Calculated properties

According to PBEsol+DMFT, Co6Zn3SnPb2 [Immm] has an electronic heat capacity coefficient of 52.50 mJ/(mol K²).